When FrAuCl4 [C2/c] is calculated with HSE06 hybrid DFT, the computed band gap E_g is 3.03 eV.
We ran r2SCAN meta-GGA on Ru2Be3 [P4/mbm, No. 127] and found that its interband ε_2 at 0.5 eV is 17, its interband ε_2 at 0.75 eV is 23, its interband ε_2 at 1 eV is 33, its interband ε_2 at 1.25 eV is 36, its interband ε_2 at 1.5 eV is 33 and its interband ε_2 at 2 eV is 25.
When a Hg antisite on the In site (HgIn) in CuHg2InS4 [Pmn21, No. 31] is calculated with r²SCAN with HSE06 band edges, the charge-state transition level (0/1-) referenced to the VBM is 0.03 eV and the charge-state transition level (0/1-) under the CBM is 0.69 eV.
We ran EV93 on magnesium cyanamide [R-3m, No. 166] (biaxial ε_∥ = +2%, (11-20) plane) and found that its computed band gap E_g is 3.88 eV.
We ran r2SCAN meta-GGA on the (3 1 0) V5Pt surface [C2/m, No. 12] and found that its vacuum work function is 4.65 eV.
When Sc4Bi3Se [Cmmm, No. 65] is calculated with PBEsol with spin–orbit coupling, the plasma frequency ω_p is 3.3 eV, the square root of the mean-square Fermi velocity is 0.50 ×10⁶ m/s, the Allen–Dynes logarithmically averaged phonon energy is 15 meV, the Allen–Dynes root-mean-square phonon frequency ω_2 is 18 meV, the λ⟨ω²⟩ is 93 meV² and the phonon energy at which the cumulative electron-phonon coupling λ(ω) reaches half its total is 17 meV.
When Bi2OF4 [P-1] is calculated with r²SCAN+rVV10, the magnetic moment per atom is 0.00 μB/atom.
We ran r2SCAN meta-GGA on Hf3Fe2Co [P4/mmm, No. 123] and found that its Hf 5d orbital occupancy per atom is 3.2, its occupied Hf 5d band center relative to the Fermi level is -2.48 eV, its Fe 3d orbital occupancy per atom is 6.9, its occupied Fe 3d band center relative to the Fermi level is -1.70 eV, its Co 3d orbital occupancy per atom is 7.8 and its occupied Co 3d band center relative to the Fermi level is -2.42 eV.
When NaLiCu2Br4 [I222, No. 23] is calculated with HSEsol (remark: doubtful: it relaxed to a cell whose proportions differ from the given one's by over 8%; without LO-TO splitting), the top zone-centre optical mode is 321 cm⁻¹.
When a (0 1 1) slab of pentahydroborite (CaB2O(OH)6·2H2O) (top layer H, then H, from the bulk band edges) is calculated with r²SCAN+rVV10, the CBM depth below vacuum is 0.60 eV.
We ran r2SCAN meta-GGA on the (100) surface of LaSF [P4/nmm] (ending in half a plane of LaSF over LaSF) and found that its shift of the outer F atoms toward the vacuum, relative to the slab midplane is 1.10 Å, its shift of the outer La atoms toward the vacuum, relative to the slab midplane is 0.04 Å and its shift of the outer S atoms toward the vacuum, relative to the slab midplane is -0.09 Å.
When CaTa3S6 [P63/mcm, No. 193] is calculated with r2SCAN meta-GGA, the magnetic moment per atom is 0.00 μB/atom.